Simulation summary

compound  space group  system  method  remark  result
Co1 S3 Sb1  Pnma  Sb vacancy  HSE06 hybrid DFT  -  (−1/−3) charge transition level above the VBM 0.70 eV; (−1/−3) charge transition level below the CBM 0.36 eV
ordered AlSb0.75As0.25  P-43m  Co substituting for Al  r2SCAN+rVV10 with HSE06 band edges  -  (0/−1) charge transition level above the VBM 0.30 eV; (0/−1) charge transition level below the CBM 1.12 eV
DyOF  R-3m  Cl on O's site  HSE06 hybrid DFT  4f levels left out  (+1/0) charge transition level above the VBM 5.63 eV; (+1/0) charge transition level below the CBM 1.03 eV; (0/−1) charge transition level above the VBM 5.80 eV; (0/−1) charge transition level below the CBM 0.86 eV
As4 Cd2 Si1 Sn1  I-4  P substituting for Si  HSE06 hybrid DFT  -  (+1/0) charge transition level above the VBM 0.91 eV; (+1/0) charge transition level below the CBM 0.00 eV
Ca6SnO8  Fm-3m  N on O's site, site 24e at 0.22 0 0  HSE06 hybrid DFT  -  (0/−1) charge transition level above the VBM 2.56 eV; (0/−1) charge transition level below the CBM 2.34 eV
langasite-type Ca3Al3NbSi2O14  -  B substituting for Si  r2SCAN with HSE06 band edges  -  (+2/+1) charge transition level above the VBM 0.78 eV; (+2/+1) charge transition level below the CBM 4.81 eV; (+1/0) charge transition level above the VBM 1.08 eV; (+1/0) charge transition level below the CBM 4.51 eV
In2 O5 Ra2  Ima2  In interstitial  r2SCAN with HSE06 band edges  further charges may be stable  (+3/+1) charge transition level above the VBM 1.51 eV
Ca1 O4 Zn3  Cm  F substituting for O, 2a (0.57, 0, 0.25)  HSE06 hybrid DFT  -  (+1/0) charge transition level above the VBM 2.98 eV; (+1/0) charge transition level below the CBM 0.04 eV
MgZnSeS  R3m  F on S's site  r2SCAN with HSE06 band edges  further charges may be stable  (+1/−1) charge transition level above the VBM 2.47 eV; (+1/−1) charge transition level below the CBM 0.55 eV
As1 Be1 P1 Si1  I2_12_12_1  As vacancy  DD-RSH-CAM  -  (+1/0) charge transition level above the VBM 0.88 eV; (+1/0) charge transition level below the CBM 0.71 eV; (0/−1) charge transition level above the VBM 1.45 eV; (0/−1) charge transition level below the CBM 0.15 eV
orthorhombic BiSbSe3  Pnma  Se-on-Bi antisite  r2SCAN+rVV10 with HSE06 band edges  -  (+1/−1) charge transition level above the VBM 0.54 eV; (+1/−1) charge transition level below the CBM 0.80 eV
BaNiO2  Cmcm  C on O's site  r2SCAN with HSE06 band edges  further charges may be stable  (0/−1) charge transition level above the VBM 1.59 eV; (0/−1) charge transition level below the CBM 1.09 eV
Cu2 O7 Sr4  P2_1/c  Li substituting for Sr, site multiplicity 4, Wyckoff letter e, coordinates 0.29 0.22 0.21  r2SCAN with HSE06 band edges  -  (+1/−1) charge transition level above the VBM 0.66 eV; (+1/−1) charge transition level below the CBM 1.52 eV
lithium orthogermanate  Cmcm  C substituting for O, Wyckoff position 8g (0.2, 0.54, 0.25)  r2SCAN with HSE06 band edges  further charges may be stable  (+2/0) charge transition level above the VBM 2.44 eV; (+2/0) charge transition level below the CBM 3.75 eV; (0/−1) charge transition level above the VBM 4.14 eV; (0/−1) charge transition level below the CBM 2.05 eV
Se5 Te1  C2  Te vacancy  HSE06 hybrid DFT  From another starting structure this defect rearranged the whole cell, so a lower form exists, its energies are upper limits, and its levels may be wrong  (+2/+1) charge transition level above the VBM 0.11 eV; (+2/+1) charge transition level below the CBM 1.27 eV; (+1/0) charge transition level above the VBM 0.40 eV; (+1/0) charge transition level below the CBM 0.98 eV; (0/−1) charge transition level above the VBM 0.44 eV; (0/−1) charge transition level below the CBM 0.94 eV
lithium hexafluoroarsenate  R-3  F interstitial  DD-RSH-CAM  -  (+1/0) charge transition level above the VBM 2.77 eV; (+1/0) charge transition level below the CBM 10.78 eV; (0/−1) charge transition level above the VBM 9.07 eV; (0/−1) charge transition level below the CBM 4.48 eV
amorphous Al20La20O60  -  holes trapped by the film itself, site-averaged  r2SCAN meta-GGA  the same calculation in HSE06 failed its lab check; a learned potential made the glass  (+2/+1) charge transition level above the VBM 0.56 eV; (+1/0) charge transition level above the VBM 0.20 eV; (+2/0) charge transition level above the VBM 0.38 eV
C1 F2 Sc2  P-3m1  C vacancy  r2SCAN+rVV10 with HSE06 band edges  further charges may be stable  (+3/+2) charge transition level above the VBM 0.04 eV; (+3/+2) charge transition level below the CBM 1.81 eV; (+2/+1) charge transition level above the VBM 1.77 eV; (+2/+1) charge transition level below the CBM 0.08 eV
In2TiO5  Pnma  Ti vacancy  r2SCAN with HSE06 band edges  -  (+4/+3) charge transition level above the VBM 0.69 eV; (+4/+3) charge transition level below the CBM 3.00 eV; (+1/0) charge transition level above the VBM 1.86 eV; (+1/0) charge transition level below the CBM 1.83 eV; (0/−1) charge transition level above the VBM 2.01 eV; (0/−1) charge transition level below the CBM 1.68 eV
ordered Sb2Se1.5S1.5  Pmc2_1  F substituting for Se, 2a (0, 0.05, 0.69)  HSE06 hybrid DFT  -  (+1/−1) charge transition level above the VBM 1.34 eV; (+1/−1) charge transition level below the CBM 0.15 eV
Cu2 S3 Si1 Te1 Zn1  Cm  N substituting for Te  HSE06 hybrid DFT  -  (0/−1) charge transition level above the VBM 0.11 eV; (0/−1) charge transition level below the CBM 1.74 eV
BaMgO2  Cmcm  O vacancy, site 4a at 0 0 0  HSE06 hybrid DFT  further charges may be stable  (+2/+1) charge transition level above the VBM 2.38 eV; (+2/+1) charge transition level below the CBM 2.30 eV; (+1/0) charge transition level above the VBM 3.38 eV; (+1/0) charge transition level below the CBM 1.30 eV
Cd1 K1 Sb1  P4/nmm  Sb vacancy  r2SCAN+rVV10 with HSE06 band edges  further charges may be stable  (+1/0) charge transition level above the VBM 0.36 eV; (+1/0) charge transition level below the CBM 0.01 eV
Hg2 Te3 Zn1  Cc  Li substituting for Zn  HSE06 hybrid DFT  -  (0/−1) charge transition level above the VBM 0.01 eV; (0/−1) charge transition level below the CBM 0.65 eV